Computed values

AuInSe2 in #121, hole-type charge carriers
functional: r²SCAN + SOC
highest power factor normalised by the relaxation time at room temperature: 11 ×10¹⁰ W/(m K² s)
highest power factor normalised by the relaxation time at 600 K: 25 ×10¹⁰ W/(m K² s)
highest power factor normalised by the relaxation time at 900 K: 31 ×10¹⁰ W/(m K² s)